Calculated properties

In₁₄GaSn in P4/mmm | r2SCAN | cohesive energy 2.45 eV/atom | states at Fermi level 0.45 per eV per atom | unenhanced Sommerfeld coefficient 17.1 mJ/(mol K²) | density 7.20 g/cm³ | formation energy with spin-orbit coupling 0.034 eV/atom
In5Al in P4/mmm | r2SCAN | cohesive energy 2.52 eV/atom | states at Fermi level 0.42 per eV per atom | unenhanced Sommerfeld coefficient 5.88 mJ/(mol K²) | density 6.75 g/cm³
V₃W₃Al₂ in Pmm2 | r2SCAN | cohesive energy 5.79 eV/atom | states at Fermi level 0.83 per eV per atom | unenhanced Sommerfeld coefficient 15.60 mJ/(mol K²) | density 10.82 g/cm³ | formation energy with spin-orbit coupling -0.143 eV/atom
Ca3ZnIn12 in P4/mmm | r2SCAN | cohesive energy 2.56 eV/atom | states at Fermi level 0.38 per eV per atom | unenhanced Sommerfeld coefficient 14.6 mJ/(mol K²) | density 6.44 g/cm³
Ba5Ca in P4/mmm | r2SCAN | cohesive energy 2.05 eV/atom | states at Fermi level 0.77 per eV per atom | unenhanced Sommerfeld coefficient 10.92 mJ/(mol K²) | density 3.18 g/cm³
In₇Ga₂Sn₂ in C2/m | r2SCAN | cohesive energy 2.56 eV/atom | states at Fermi level 0.41 per eV per atom | unenhanced Sommerfeld coefficient 10.6 mJ/(mol K²) | density 7.00 g/cm³ | formation energy with spin-orbit coupling 0.080 eV/atom
AgNp2I8 in C2/m | r2SCAN+rVV10 | cohesive energy 3.30 eV/atom | states at Fermi level 0.33 per eV per atom | unenhanced Sommerfeld coefficient 8.6 mJ/(mol K²) | density 6.46 g/cm³ | formation energy with spin-orbit coupling -1.010 eV/atom
In₁₄BiSb in Amm2 | r2SCAN | cohesive energy 2.39 eV/atom | states at Fermi level 0.42 per eV per atom | unenhanced Sommerfeld coefficient 15.8 mJ/(mol K²) | density 7.29 g/cm³ | formation energy with spin-orbit coupling 0.011 eV/atom
Hf₄NiCuP₂ in Pm | r2SCAN | cohesive energy 6.04 eV/atom | states at Fermi level 0.62 per eV per atom | unenhanced Sommerfeld coefficient 11.68 mJ/(mol K²) | density 11.47 g/cm³ | formation energy with spin-orbit coupling -0.949 eV/atom
CePaSe₂ in R-3m | r2SCAN | cohesive energy 5.58 eV/atom | states at Fermi level 0.95 per eV per atom | unenhanced Sommerfeld coefficient 8.96 mJ/(mol K²) | density 8.53 g/cm³ | formation energy with spin-orbit coupling -1.721 eV/atom
In7Sn2 in P-31m | r2SCAN | cohesive energy 2.54 eV/atom | states at Fermi level 0.50 per eV per atom | unenhanced Sommerfeld coefficient 10.53 mJ/(mol K²) | density 7.23 g/cm³ | formation energy with spin-orbit coupling 0.055 eV/atom
BaRh₂In in R-3m | r2SCAN | cohesive energy 4.23 eV/atom | states at Fermi level 0.89 per eV per atom | unenhanced Sommerfeld coefficient 8.40 mJ/(mol K²) | density 7.34 g/cm³
KFeUSe₃ in Cmcm | r2SCAN+rVV10 | cohesive energy 4.57 eV/atom | states at Fermi level 0.33 per eV per atom | unenhanced Sommerfeld coefficient 4.62 mJ/(mol K²) | density 5.99 g/cm³ | formation energy with spin-orbit coupling -1.233 eV/atom
VZn in P21/m | r2SCAN | cohesive energy 3.09 eV/atom | states at Fermi level 0.54 per eV per atom | unenhanced Sommerfeld coefficient 2.56 mJ/(mol K²) | density 6.99 g/cm³
VRhAl₂ in P4/mmm | r2SCAN | cohesive energy 5.01 eV/atom | states at Fermi level 0.63 per eV per atom | unenhanced Sommerfeld coefficient 5.92 mJ/(mol K²) | density 6.15 g/cm³
In14GaBi in P4/mmm | r2SCAN | cohesive energy 2.39 eV/atom | states at Fermi level 0.43 per eV per atom | unenhanced Sommerfeld coefficient 16.2 mJ/(mol K²) | density 7.43 g/cm³ | formation energy with spin-orbit coupling 0.032 eV/atom